DFT results

MS0 run on ScHfTi2C4 (P2/m) finished: volume of the unit cell = 90.71 Å³, number of formula units Z = 1
r2SCAN+rVV10 run on orthorhombic barium iodide (Pnma) finished: cell volume V (Z = 4) = 500.9 Å³
r2SCAN+U run on strontium metavanadate (Pnma) finished: unit cell volume (Z = 4) = 449.6 Å³
r2SCAN+U run on Ti2GeO5 (Pca21) finished: unit cell volume = 393.3 Å³, number of atoms in the cell = 32